{"formula": "Ag3InGa2", "sg": "Pmmn", "xc": "DFT (r2SCAN)", "reflectivity (450 nm) [%]": 76, "reflectivity (550 nm) [%]": 75, "reflectivity (633 nm) [%]": 75, "reflectivity (650 nm) [%]": 75}
{"formula": "B2GaRh5Sc2", "sg": "P4/mbm", "xc": "hybrid DFT (HSE06)", "mean density of states in a window of roughly ±0.4 eV centred on EF [states/eV per atom]": 0.209}
{"formula": "ordered CaIrIn0.5Ga1.5", "sg": "Cm", "xc": "DFT (r2SCAN)", "C44 [GPa]": 63.9, "C55 [GPa]": 35.3, "C66 [GPa]": 29.4, "C15 [GPa]": 2.5, "C25 [GPa]": 0.8, "C35 [GPa]": -3.0}
{"formula": "CsHfKSe3", "sg": "C2/c", "xc": "r²SCAN+rVV10 shifted to the HSE06 gap", "long-wavelength index of refraction": 2.18, "electronic contribution to the dielectric constant": 4.74, "refractive index at 589 nm": 2.34, "birefringence Δn at long wavelengths": 0.200, "birefringence at 589 nm": 0.305, "Abbe number (νd)": 7.7}